Simulation summary

Formula & Space group & Theory & Result \\
\hline
La2AgGa7 & P-4m2 & r²SCAN & plasma frequency 2.58 eV; rms Fermi velocity 5.43 ×10⁵ m/s; resistivity times mean free path 44.5 ×10⁻¹⁶ Ω m²; lowest plasma frequency 1.53 eV; highest plasma frequency 2.97 eV; resistivity times mean free path along best axis 35.3 ×10⁻¹⁶ Ω m² \\
La2Pt9Al16 & Immm & r²SCAN & plasma frequency 3.95 eV; rms Fermi velocity 6.41 ×10⁵ m/s; resistivity times mean free path 21.6 ×10⁻¹⁶ Ω m²; lowest plasma frequency 2.16 eV; highest plasma frequency 5.77 eV; resistivity times mean free path along best axis 10.6 ×10⁻¹⁶ Ω m² \\
Co6Ge2P & P-62m & r²SCAN & plasma frequency 2.35 eV; rms Fermi velocity 2.84 ×10⁵ m/s; resistivity times mean free path 32.0 ×10⁻¹⁶ Ω m²; lowest plasma frequency 1.78 eV; highest plasma frequency 2.59 eV; resistivity times mean free path along best axis 26.2 ×10⁻¹⁶ Ω m² \\
Zr2IrCu & Fm-3m & r²SCAN & plasma frequency 4.61 eV; rms Fermi velocity 4.33 ×10⁵ m/s; resistivity times mean free path 10.8 ×10⁻¹⁶ Ω m² \\
Sr3Pd3Cu2 & Cmcm & r²SCAN & plasma frequency 3.15 eV; rms Fermi velocity 4.53 ×10⁵ m/s; resistivity times mean free path 23.9 ×10⁻¹⁶ Ω m²; lowest plasma frequency 2.72 eV; highest plasma frequency 3.53 eV; resistivity times mean free path along best axis 21.4 ×10⁻¹⁶ Ω m² \\
Zr8Mn & I4/mmm & r²SCAN & plasma frequency 3.44 eV; rms Fermi velocity 2.82 ×10⁵ m/s; resistivity times mean free path 13.0 ×10⁻¹⁶ Ω m²; lowest plasma frequency 3.37 eV; highest plasma frequency 3.58 eV; resistivity times mean free path along best axis 11.9 ×10⁻¹⁶ Ω m² \\
Ca3PdSn3Bi2 & P-62m & r2SCAN+rVV10 & plasma frequency 4.30 eV; rms Fermi velocity 6.72 ×10⁵ m/s; resistivity times mean free path 19.3 ×10⁻¹⁶ Ω m²; lowest plasma frequency 3.64 eV; highest plasma frequency 4.59 eV; resistivity times mean free path along best axis 17.4 ×10⁻¹⁶ Ω m² \\
YCu2ZnGa & Imm2 & r²SCAN & plasma frequency 6.17 eV; rms Fermi velocity 6.76 ×10⁵ m/s; resistivity times mean free path 9.20 ×10⁻¹⁶ Ω m²; lowest plasma frequency 5.71 eV; highest plasma frequency 6.85 eV; resistivity times mean free path along best axis 7.30 ×10⁻¹⁶ Ω m² \\
Y3P2Te & P6_3/mmc & r2SCAN+rVV10 & plasma frequency 3.12 eV; rms Fermi velocity 6.29 ×10⁵ m/s; resistivity times mean free path 32.0 ×10⁻¹⁶ Ω m²; lowest plasma frequency 0.53 eV; highest plasma frequency 3.80 eV; resistivity times mean free path along best axis 21.6 ×10⁻¹⁶ Ω m² \\
Hf6MnPt2 & Amm2 & r²SCAN & plasma frequency 2.35 eV; rms Fermi velocity 2.04 ×10⁵ m/s; resistivity times mean free path 19.9 ×10⁻¹⁶ Ω m²; lowest plasma frequency 1.54 eV; highest plasma frequency 3.29 eV; resistivity times mean free path along best axis 10.8 ×10⁻¹⁶ Ω m² \\
Zn2Ga10Sn & Fmmm & r²SCAN & plasma frequency 7.68 eV; rms Fermi velocity 10.7 ×10⁵ m/s; resistivity times mean free path 9.49 ×10⁻¹⁶ Ω m²; lowest plasma frequency 7.02 eV; highest plasma frequency 8.33 eV; resistivity times mean free path along best axis 8.35 ×10⁻¹⁶ Ω m² \\
Ti5Nb5As6 & Amm2 & r²SCAN & plasma frequency 1.66 eV; rms Fermi velocity 1.66 ×10⁵ m/s; resistivity times mean free path 32.3 ×10⁻¹⁶ Ω m²; lowest plasma frequency 1.57 eV; highest plasma frequency 1.74 eV; resistivity times mean free path along best axis 30.1 ×10⁻¹⁶ Ω m² \\
Tb2CoGa8 & P4/mmm & r²SCAN & plasma frequency 5.06 eV; rms Fermi velocity 7.21 ×10⁵ m/s; resistivity times mean free path 14.8 ×10⁻¹⁶ Ω m²; lowest plasma frequency 3.33 eV; highest plasma frequency 5.73 eV; resistivity times mean free path along best axis 11.8 ×10⁻¹⁶ Ω m² \\
CeRhAl4Si2 & P4/mmm & r²SCAN & plasma frequency 2.79 eV; rms Fermi velocity 3.89 ×10⁵ m/s; resistivity times mean free path 28.5 ×10⁻¹⁶ Ω m²; lowest plasma frequency 2.19 eV; highest plasma frequency 3.05 eV; resistivity times mean free path along best axis 24.6 ×10⁻¹⁶ Ω m² \\
Ba2LaSe3 & P-3m1 & r2SCAN+rVV10 & plasma frequency 2.73 eV; rms Fermi velocity 5.55 ×10⁵ m/s; resistivity times mean free path 37.3 ×10⁻¹⁶ Ω m²; lowest plasma frequency 1.47 eV; highest plasma frequency 3.17 eV; resistivity times mean free path along best axis 27.7 ×10⁻¹⁶ Ω m² \\
Ba3Pd4Ag2 & C2/m & r²SCAN & plasma frequency 3.46 eV; rms Fermi velocity 5.74 ×10⁵ m/s; resistivity times mean free path 24.6 ×10⁻¹⁶ Ω m²; lowest plasma frequency 2.42 eV; highest plasma frequency 4.20 eV; resistivity times mean free path along best axis 17.3 ×10⁻¹⁶ Ω m² \\
Mg2NiRhGe2 & Ibam & r²SCAN & plasma frequency 4.06 eV; rms Fermi velocity 4.43 ×10⁵ m/s; resistivity times mean free path 14.7 ×10⁻¹⁶ Ω m²; lowest plasma frequency 3.69 eV; highest plasma frequency 4.35 eV; resistivity times mean free path along best axis 13.3 ×10⁻¹⁶ Ω m² \\
Zr7Ag & Fm-3m & r²SCAN & plasma frequency 4.23 eV; rms Fermi velocity 2.91 ×10⁵ m/s; resistivity times mean free path 8.84 ×10⁻¹⁶ Ω m² \\
LiPuZrS4 & Imma & r²SCAN & plasma frequency 0.25 eV; rms Fermi velocity 1.47 ×10⁵ m/s; lowest plasma frequency 0.19 eV; highest plasma frequency 0.29 eV; spin polarisation of current 98 % \\
La3RhSn5 & P-62m & r²SCAN & plasma frequency 3.32 eV; rms Fermi velocity 3.89 ×10⁵ m/s; resistivity times mean free path 19.3 ×10⁻¹⁶ Ω m²; lowest plasma frequency 2.92 eV; highest plasma frequency 3.50 eV; resistivity times mean free path along best axis 17.9 ×10⁻¹⁶ Ω m² \\
Ti4GaC2Bi & P-6m2 & r²SCAN & plasma frequency 3.99 eV; rms Fermi velocity 4.91 ×10⁵ m/s; resistivity times mean free path 16.1 ×10⁻¹⁶ Ω m²; lowest plasma frequency 1.63 eV; highest plasma frequency 4.75 eV; resistivity times mean free path along best axis 11.6 ×10⁻¹⁶ Ω m² \\
D019 Mg3Al & - & r²SCAN & plasma frequency 7.03 eV; rms Fermi velocity 9.21 ×10⁵ m/s; resistivity times mean free path 9.76 ×10⁻¹⁶ Ω m²; lowest plasma frequency 6.88 eV; highest plasma frequency 7.31 eV; resistivity times mean free path along best axis 9.09 ×10⁻¹⁶ Ω m² \\
NiRh2Sn4 & C2/m & r²SCAN & plasma frequency 4.20 eV; rms Fermi velocity 5.84 ×10⁵ m/s; resistivity times mean free path 17.0 ×10⁻¹⁶ Ω m²; lowest plasma frequency 3.23 eV; highest plasma frequency 4.65 eV; resistivity times mean free path along best axis 14.1 ×10⁻¹⁶ Ω m² \\
LaCu4Ag8 & I4/mmm & r²SCAN & plasma frequency 4.38 eV; rms Fermi velocity 5.90 ×10⁵ m/s; resistivity times mean free path 16.4 ×10⁻¹⁶ Ω m²; lowest plasma frequency 3.56 eV; highest plasma frequency 4.74 eV; resistivity times mean free path along best axis 14.5 ×10⁻¹⁶ Ω m² \\